Computed values

iridium heptafluoride (Aea2) by r²SCAN → largest atomic moment 0.78 μB, magnetisation 0.00 T, lead of parallel spins over the best other order -8 meV per magnetic atom
NbVO4 (I-4) by r2SCAN+rVV10 → largest atomic moment 1.47 μB, magnetisation 0.35 T, lead of parallel spins over the best other order 4 meV per magnetic atom